DFT results

Within r²SCAN, Sn₅Cu₆Ca₃ in Immm is found to have an interband ε2 (0.5 eV) of 42, an interband ε2 (0.75 eV) of 37, an interband ε2 (1 eV) of 37, an interband ε2 (1.25 eV) of 29, an interband ε2 (1.5 eV) of 26 and an interband ε2 (2 eV) of 17.
Within r²SCAN, Ga₂Pd₅Ca in Immm is found to have an interband ε2 (0.5 eV) of 32, an interband ε2 (0.75 eV) of 30, an interband ε2 (1 eV) of 37, an interband ε2 (1.25 eV) of 27, an interband ε2 (1.5 eV) of 27 and an interband ε2 (2 eV) of 21.
Within r²SCAN, Ga₃PdY in Pnma is found to have an interband ε2 (0.5 eV) of 54, an interband ε2 (0.75 eV) of 53, an interband ε2 (1 eV) of 37, an interband ε2 (1.25 eV) of 26, an interband ε2 (1.5 eV) of 23 and an interband ε2 (2 eV) of 22.
AuCu₂AsSe₄ in I4̄2m was studied in r²SCAN, where its interband ε2 (0.5 eV) equals 36, its interband ε2 (0.75 eV) equals 30, its interband ε2 (1 eV) equals 12, its interband ε2 (1.25 eV) equals 7.3, its interband ε2 (1.5 eV) equals 6.0 and its interband ε2 (2 eV) equals 8.7.
GaRu₂Ge in Fm3̄m was studied in r²SCAN, where its interband ε2 (3 eV) equals 13 and its interband ε2 (5 eV) equals 6.8.
Within r²SCAN, ScS in P63/mmc is found to have an interband ε2 (3 eV) of 1.3 and an interband ε2 (5 eV) of 5.5.
C14 Laves phase Tc₂Er was studied in r²SCAN, where its interband ε2 (0.5 eV) equals 96, its interband ε2 (0.75 eV) equals 83, its interband ε2 (1 eV) equals 66, its interband ε2 (1.25 eV) equals 49, its interband ε2 (1.5 eV) equals 43 and its interband ε2 (2 eV) equals 28.
Within r²SCAN, Cu₄YCa in Immm is found to have an interband ε2 (3 eV) of 9.1 and an interband ε2 (5 eV) of 3.9.
Within r²SCAN, Al₄Ga₃Zn in Imm2 is found to have an interband ε2 (0.5 eV) of 158, an interband ε2 (0.75 eV) of 100, an interband ε2 (1 eV) of 105, an interband ε2 (1.25 eV) of 100, an interband ε2 (1.5 eV) of 59 and an interband ε2 (2 eV) of 25.
Within r²SCAN, Co2CrGe in P4/mmm is found to have an interband ε2 (0.5 eV) of 42, an interband ε2 (0.75 eV) of 31, an interband ε2 (1 eV) of 31, an interband ε2 (1.25 eV) of 16, an interband ε2 (1.5 eV) of 14 and an interband ε2 (2 eV) of 19.
Within r²SCAN+rVV10, Sn3Bi in Fm-3m is found to have an interband ε2 (0.5 eV) of 84, an interband ε2 (0.75 eV) of 45, an interband ε2 (1 eV) of 36, an interband ε2 (1.25 eV) of 32, an interband ε2 (1.5 eV) of 23 and an interband ε2 (2 eV) of 23.
Within r²SCAN, Ni₂S in C2/c is found to have an interband ε2 (3 eV) of 13 and an interband ε2 (5 eV) of 3.8.
Sc2CO in R-3m was studied in r²SCAN, where its interband ε2 (0.5 eV) equals 1.9, its interband ε2 (0.75 eV) equals 7.0, its interband ε2 (1 eV) equals 6.6, its interband ε2 (1.25 eV) equals 7.8, its interband ε2 (1.5 eV) equals 7.7 and its interband ε2 (2 eV) equals 7.5.
Within r²SCAN, AuNiV₂ in P4/mmm is found to have an interband ε2 (0.5 eV) of 76, an interband ε2 (0.75 eV) of 69, an interband ε2 (1 eV) of 38, an interband ε2 (1.25 eV) of 32, an interband ε2 (1.5 eV) of 32 and an interband ε2 (2 eV) of 26.
Within r²SCAN, Ni₈As₂P in Immm is found to have an interband ε2 (0.5 eV) of 82, an interband ε2 (0.75 eV) of 56, an interband ε2 (1 eV) of 49, an interband ε2 (1.25 eV) of 37, an interband ε2 (1.5 eV) of 29 and an interband ε2 (2 eV) of 18.
Within r²SCAN, Ag₅YLa₂ in I4/mmm is found to have an interband ε2 (0.5 eV) of 63, an interband ε2 (0.75 eV) of 55, an interband ε2 (1 eV) of 32, an interband ε2 (1.25 eV) of 26, an interband ε2 (1.5 eV) of 20 and an interband ε2 (2 eV) of 13.
RhFe₆Si in P4/mmm was studied in r²SCAN, where its interband ε2 (3 eV) equals 14 and its interband ε2 (5 eV) equals 7.0.
IrTa₂S₆ in C2/m was studied in r²SCAN+rVV10, where its interband ε2 (0.5 eV) equals 7.3, its interband ε2 (0.75 eV) equals 2.0, its interband ε2 (1 eV) equals 1.4, its interband ε2 (1.25 eV) equals 2.3, its interband ε2 (1.5 eV) equals 3.0 and its interband ε2 (2 eV) equals 4.1.
AlZnAu₂Y in I4̄m2 was studied in r²SCAN, where its interband ε2 (3 eV) equals 10 and its interband ε2 (5 eV) equals 7.2.
Within r²SCAN, Mn₄MoTa₅ in P4/mmm is found to have an interband ε2 (3 eV) of 26 and an interband ε2 (5 eV) of 17.
SnNi₇ in Fm3̄m was studied in r²SCAN, where its interband ε2 (0.5 eV) equals 169, its interband ε2 (0.75 eV) equals 82, its interband ε2 (1 eV) equals 45, its interband ε2 (1.25 eV) equals 39, its interband ε2 (1.5 eV) equals 25 and its interband ε2 (2 eV) equals 19.
Within r²SCAN, GaZnHf₆ in P4/mmm is found to have an interband ε2 (3 eV) of 13 and an interband ε2 (5 eV) of 8.3.
Within r²SCAN, HfZr2NiCu2Al3 in Amm2 is found to have an interband ε2 (0.5 eV) of 46, an interband ε2 (0.75 eV) of 51, an interband ε2 (1 eV) of 40, an interband ε2 (1.25 eV) of 36, an interband ε2 (1.5 eV) of 26 and an interband ε2 (2 eV) of 21.
Within r²SCAN, Ag₂Sc₃ in I4/mmm is found to have an interband ε2 (3 eV) of 7.6 and an interband ε2 (5 eV) of 5.5.
Within r²SCAN, GaTaTiN in P6̄m2 is found to have an interband ε2 (3 eV) of 15 and an interband ε2 (5 eV) of 10.
Mn₄Ta₅Ti in P4/mmm was studied in r²SCAN, where its interband ε2 (0.5 eV) equals 40, its interband ε2 (0.75 eV) equals 33, its interband ε2 (1 eV) equals 23, its interband ε2 (1.25 eV) equals 30, its interband ε2 (1.5 eV) equals 29 and its interband ε2 (2 eV) equals 31.
Within r²SCAN, Al₂MgLa₂ in Cmmm is found to have an interband ε2 (3 eV) of 11 and an interband ε2 (5 eV) of 7.0.
Within r²SCAN, CaIrAl2 in Cmcm is found to have an interband ε2 (0.5 eV) of 47, an interband ε2 (0.75 eV) of 34, an interband ε2 (1 eV) of 23, an interband ε2 (1.25 eV) of 21, an interband ε2 (1.5 eV) of 20 and an interband ε2 (2 eV) of 8.6.
RuPaB₄ in Cmmm was studied in r²SCAN, where its interband ε2 (0.5 eV) equals 46, its interband ε2 (0.75 eV) equals 35, its interband ε2 (1 eV) equals 25, its interband ε2 (1.25 eV) equals 25, its interband ε2 (1.5 eV) equals 19 and its interband ε2 (2 eV) equals 17.
La2Au3Ga4Ge in P-4m2 was studied in r²SCAN, where its interband ε2 (0.5 eV) equals 76, its interband ε2 (0.75 eV) equals 42, its interband ε2 (1 eV) equals 39, its interband ε2 (1.25 eV) equals 24, its interband ε2 (1.5 eV) equals 22 and its interband ε2 (2 eV) equals 20.
PtZr₆O in P1̄ was studied in r²SCAN, where its interband ε2 (0.5 eV) equals 72, its interband ε2 (0.75 eV) equals 49, its interband ε2 (1 eV) equals 37, its interband ε2 (1.25 eV) equals 32, its interband ε2 (1.5 eV) equals 28 and its interband ε2 (2 eV) equals 23.
Within r²SCAN, TiHfCa₂P₄ in P2/m is found to have an interband ε2 (0.5 eV) of 2.8, an interband ε2 (0.75 eV) of 3.4, an interband ε2 (1 eV) of 18, an interband ε2 (1.25 eV) of 22, an interband ε2 (1.5 eV) of 19 and an interband ε2 (2 eV) of 10.